Calculated properties

compound, symmetry, theory, "Λ50 at room temperature (phonon BTE, r2SCAN) [nm]", "τ_4ph⁻¹/τ_tot⁻¹ for heat-carrying modes (r2SCAN-BTE, T = 300 K) [%]"
W5N6, No. 193, DFT-r2SCAN, 114.4, 6.5
Sc2AlN, No. 15, DFT-r2SCAN, 36.7, 8.0